Computed values

r²SCAN+rVV10 gives AgTaSe2 [P63mc] a volume of the unit cell of 161.7 Å³, a number of formula units Z of 2 and a volume per atom of 20.21 Å³. r²SCAN+rVV10 gives KNa2HfCl8 [P2/m] a volume of the unit cell of 323.2 Å³, a number of formula units Z of 1 and a volume per atom of 26.93 Å³.